First-principles data

We ran r²SCAN on MgCs₃F₅ [I4/mcm] and found that its magnetic moment is 0.00 μB/formula unit.
We ran MS2 on Ru₂LaNaO₆ [P4/mmm] (remark: another spin order may be lower) and found that its magnetic moment is 3.65 μB/formula unit.
When RuGaF6 [R-3] is calculated with r2SCAN-L, the magnetic moment is 1.00 μB/formula unit.
When AuGdO₃ [Pbcm] is calculated with r²SCAN, the magnetic moment is 0.00 μB/formula unit.
When IrRhY₄ [C2/c] is calculated with r²SCAN, the magnetic moment is 0.49 μB/formula unit.
When CrLa₂MgO₆ [P1̄] is calculated with PBE+U (remark: other calculations of this phase find no net moment), the magnetic moment is 2.0 μB/formula unit.
When chalcopyrite SnMgAs₂ is calculated with HSE06+D3, the magnetic moment is 0.00 μB/formula unit.
We ran PBEsol on CrRbSe₂ [R3m] and found that its magnetic moment is 3.0 μB/formula unit.
When ScBiTe₃ [P4/nmm] is calculated with r2SCAN+rVV10, the magnetic moment is 0.00 μB/formula unit.
When PbNa₂S₂ [P3̄m1] is calculated with r²SCAN, the magnetic moment is 0.00 μB/formula unit.
We ran r2SCAN+rVV10 on Ra₅PS₃ [Cm] and found that its magnetic moment is 0.00 μB/formula unit.
When RbNaMgSb [P4/nmm] is calculated with r²SCAN, the magnetic moment is 0.00 μB/formula unit.
When Hf₂PtS₅ [P6₃/mmc] is calculated with r2SCAN+rVV10, the magnetic moment is 0.00 μB/formula unit.
We ran r²SCAN on Zn₂Ni₂H [Cmce] and found that its magnetic moment is 0.00 μB/formula unit.
We ran r2SCAN+rVV10 on RaSrO₄ [C2/m] and found that its magnetic moment is 0.00 μB/formula unit.
We ran r²SCAN on Zn₂₀Co₂U [Fd3̄m] and found that its magnetic moment is 2.02 μB/formula unit.